Calculated properties

Compound, Space group, Method, Result
Au₂RbSbSe₄, I222, r2SCAN+rVV10 shifted to the HSE06 gap, refractive index n (λ → ∞) 2.66; high-frequency dielectric constant 7.05; refractive index at a wavelength of 589 nm 3.15; long-wavelength birefringence 0.315; Δn at 589 nm 0.488; lowest photon energy with direct absorption coefficient α_dir ≥ 1 μm⁻¹ 1.90 eV
ZrSe2, R-3m, r2SCAN+rVV10 shifted to the HSE06 gap, refractive index n (λ → ∞) 3.14; high-frequency dielectric constant 9.88; refractive index at a wavelength of 589 nm 4.21; long-wavelength birefringence 0.595; Δn at 589 nm 1.123; lowest photon energy with direct absorption coefficient α_dir ≥ 1 μm⁻¹ 1.82 eV
Zn₂GeTe₄, I4̄2m, r2SCAN shifted to the HSE06 gap + spin-orbit coupling, refractive index n (λ → ∞) 3.06; high-frequency dielectric constant 9.37; refractive index at a wavelength of 589 nm 3.48; long-wavelength birefringence 0.012; Δn at 589 nm 0.005; lowest photon energy with direct absorption coefficient α_dir ≥ 1 μm⁻¹ 1.41 eV
CsF₄, P2₁/c, r2SCAN shifted to the HSE06 gap, refractive index n (λ → ∞) 1.70; high-frequency dielectric constant 2.91; refractive index at a wavelength of 589 nm 1.78; long-wavelength birefringence 0.691; Δn at 589 nm 0.824; V_d 12